crystal & symmetry & system & functional & remark & result & expt. \\
\hline
SnON & C2/m & Mössbauer hyperfine parameters of 119Sn & r²SCAN+rVV10 & - & isomer shift against CaSnO3 or SnO2 (Sn) 3.05 mm/s; quadrupole splitting (Sn) 2.50 mm/s; field gradient Vzz (Sn) -30.1 ×10²¹ V/m²; field gradient's asymmetry (Sn) 0.14 & - \\
PuBr3 & C2/m & - & r²SCAN+rVV10 & - & layer net moment 5 μB per formula unit; layer thickness between outermost nuclei 4.41 Å; layer spacing in the crystal 6.34 Å; shortest contact between layers 3.87 Å & - \\
BaLa$_{2}$Se$_{4}$ & Pnma & calculated at 300 K & r²SCAN+rVV10 & - & median free path (heat carriers) 13 nm; median speed (heat carriers) 1.7 km/s; median lifetime (heat carriers) 8.0 ps & - \\
SrAuZn$_{2}$Si & I4mm & - & DFT (r2SCAN) & - & field gradient Vzz (Sr) 4.66 ×10²¹ V/m²; field gradient's asymmetry (Sr) 0.00; quadrupole coupling size (Sr) 34.4 MHz; highest NQR line (Sr) 5.73 MHz; field gradient Vzz (Zn) 2.48 ×10²¹ V/m²; field gradient's asymmetry (Zn) 0.01 & - \\
ullmannite-type IrSbSe & - & - & r²SCAN with HSE06 band edges & - & p type limit above valence band -0.14 eV; n type limit below conduction band -0.27 eV & - \\
Ti$_{4}$RuFe$_{3}$ & P4/mmm & - & mBEEF & - & density of states within about 0.2 eV of the Fermi level 0.224 states/eV per atom & - \\
lead palladium oxide (PbPdO$_{2}$) & Imma & - & HSE06 with spin–orbit coupling & - & undoped Seebeck coefficient (a, 600 K) 246 μV/K; undoped Seebeck coefficient (a, 900 K) 140 μV/K; undoped Seebeck coefficient (b, 600 K) 252 μV/K; undoped Seebeck coefficient (b, 900 K) 148 μV/K; undoped Seebeck coefficient (c, 600 K) 149 μV/K; undoped Seebeck coefficient (c, 900 K) 87 μV/K & - \\
cubic yttrium(III) oxide & - & germanium-hydrogen pair (Ge$_{\mathrm{Y}}$–H$_{\mathrm{i}}$) & hybrid DFT (HSE06) & - & binding energy (positive if they attract) (Ge_Y(+1) + H_i(+1) → Ge_Y–H_i(+2)) 0.31 eV; binding energy (positive if they attract) (Ge_Y(+1) + H_i(-1) → Ge_Y–H_i(0)) 0.84 eV; binding energy (positive if they attract) (Ge_Y(-1) + H_i(-1) → Ge_Y–H_i(-2)) -0.13 eV & - \\
RuOsSi4 & Cmce & - & DD-r²SCANH with spin-orbit coupling & - & theoretical band gap 1.2 eV & - \\
RbK2CrO4 & Fmm2 & - & r²SCAN+U & - & Curie Weiss temperature -2.9 K & - \\
fluoborite (Mg$_{3}$(BO$_{3}$)F$_{3}$) & - & calculated at 600 K & DFT (r2SCAN) & - & median speed (heat carriers along the worst direction) 2.9 km/s; median lifetime (heat carriers along the worst direction) 3.8 ps & - \\
Mg$_{2}$Sn$_{3}$O$_{8}$ & P6$_{3}$mc & (21$\bar{3}$0)-oriented surface, outermost layer O, subsurface a half layer of O and Sn$_{2}$O$_{2}$, from the bulk band edges & hybrid DFT (HSE06) & - & surface electron affinity 3.7 eV & - \\
SmPaSe$_{4}$ & C2/m & - & hybrid DFT (HSE06) & 4f levels left out & theoretical band gap 1.8 eV & - \\
hexagonal GST-225 & - & - & r²SCAN+rVV10 & - & permittivity at 633 nm (ε1) -5.2; permittivity at 633 nm (ε2) 52 & - \\
L10 NbIr & - & under uniaxial strain of +2% in the [001] direction & MN12-L & - & reflectance at 589 nm 54.94 %; refractive index at 589 nm 4.275; extinction coefficient at 589 nm 3.182; refractive index at 193 nm 1.274; extinction coefficient at 193 nm 2.804 & - \\
AgZn2GaO4 & I-42m & - & r²SCAN shifted to the HSE06 gap & - & refractive index at long wavelengths 2.04; electronic permittivity 4.16; refractive index at 589 nm 2.32; birefringence at long wavelengths 0.020; birefringence at 589 nm 0.123; onset of direct absorption at 1 per μm 1.97 eV & - \\
FrCrV$_{2}$O$_{7}$ & P2/c & - & hybrid DFT (HSE06) & - & theoretical least direct gap 3.29 eV; theoretical band gap with spin-orbit coupling 3.13 eV & - \\
D019 Fe$_{3}$Ga & - & under uniaxial strain of +1.6% in the [0001] direction & DFT-PBEsol & - & lowest optical phonon at the zone centre (negative if imaginary) 139.6 cm⁻¹ & - \\
C$_{10}$H$_{18}$F$_{6}$N$_{4}$Si & P2$_{1}$/c & - & r²SCAN+rVV10 & - & distance to the next valence band 0.00 eV & - \\
Cu$_{5}$RuAl$_{6}$ & Cmmm & - & hybrid DFT (HSE06) & - & lowest optical phonon at the zone centre (negative if imaginary) 66.03 cm⁻¹ & - \\
hexagonal diamond Si & P63/mmc & +1.5% biaxial strain in the (10-10) plane & PET-OMAD-S (machine-learned potential) & - & mean lattice thermal conductivity at 300 K 89.33 W/(m K); lattice thermal conductivity across the c axis at 300 K 91.48 W/(m K); lattice thermal conductivity along the c axis at 300 K 85.01 W/(m K); mean lattice thermal conductivity at 300 K with a single isotope of each element 93.67 W/(m K) & unstrained Si (diamond cubic, Fd-3m): thermal conductivity 150 W/(m K) (300 K); unstrained Si (diamond, Fd-3m): thermal conductivity 148 W/(m K), thermal conductivity 1.5 W/(cm K), or 150 W/(m K) \\
ScPt$_{2}$Zn$_{4}$ & P4$_{2}$/mnm & - & DFT (r2SCAN) & - & states at the Fermi level per eV per atom of its element (Sc 3d) 0.98; states at the Fermi level per eV per atom of its element (Pt 5d) 0.16; states at the Fermi level per eV per atom of its element (Zn 3d) 0.009 & - \\
K$_{2}$Na(NH$_{2}$)$_{3}$ & P4$_{2}$/m & (100)-oriented surface, outermost layer a half layer of K, subsurface 2 H, from the bulk band edges & hybrid DFT (HSE06) & - & surface electron affinity 0.0 eV & - \\
Al$_{6}$P$_{5}$As & P3m1 & - & HSE03 & - & theoretical smallest direct gap 2.829 eV & - \\
tetragonal strontium titanium oxide & I4/mcm & scandium-vacancy pair (Sc$_{\mathrm{Ti}}$–Vac$_{\mathrm{Sr}}$) & hybrid DFT (HSE06) & sensitive to the host's soft mode; the perfect host can distort, which the reference lacks; the host may rearrange around Sc_Ti–v_Sr(0) & transition level above valence band (0/-3) 0.72 eV & - \\
Cs$_{3}$HoTm$_{2}$Se$_{6}$ & C2/m & - & r²SCAN+rVV10 & 4f levels left out & energy above hull 1 meV/atom; density 6.12 g/cm³ & - \\
Ca$_{3}$Ag & Pm$\bar{3}$m & - & DFT (r2SCAN) & - & density of states within about 0.2 eV of the Fermi level 0.881 states/eV per atom; mean Fermi velocity 3.378 10⁵ m/s & - \\
Cs$_{2}$HgS$_{2}$ & I4/mmm & - & DFT (r2SCAN) & - & lowest optical phonon at the zone centre (negative if imaginary) 18.18 cm⁻¹; mean lattice thermal conductivity at 300 K 1.153 W/(m K); lattice thermal conductivity across the c axis at 300 K 1.150 W/(m K); lattice thermal conductivity along the c axis at 300 K 1.157 W/(m K); mean lattice thermal conductivity at 300 K with a single isotope of each element 1.154 W/(m K) & - \\
MgY$_{2}$Sc & P4/mmm & (110)-oriented surface, 7.4 Å thick film & DFT (LDA) & doubtful: it includes the strain energy of another functional's geometry & surface energy 1.1 J/m2 & - \\
HfSH$_{2}$ & Pmn2$_{1}$ & at the lattice parameters of HfSeH$_{2}$ & AM05 & - & theoretical smallest direct gap 0.315 eV & - \\
ordered Ba$_{0.5}$Ca$_{0.5}$Sn & Cmcm & (041)-oriented surface & DFT (r2SCAN) & - & surface energy 0.5 J/m2 & - \\
dicalcium cuprate (Ca$_{2}$CuO$_{3}$) & Immm & under uniaxial strain of -3% in the [100] direction & hybrid DFT (HSE06) & - & lowest optical phonon at the zone centre (negative if imaginary) 160.1 cm⁻¹ & - \\